Computed values

| Compound | Space group | Theory | Electron band mass [m₀] |
|---|---|---|---|
| InGaAl5N7 | R3m | DFT (PBEsol) | 0.31 |